DFT results

Q: What does r2SCAN meta-GGA give for Sr2InRh3O8 (space group R3m, rhombohedral) (T = 300 K)?
A: The median speed of the phonons responsible for heat conduction along the easiest heat-flow direction is 2.1 km s⁻¹ and the median heat-carrier lifetime in the most thermally conductive direction is 2.2 ps.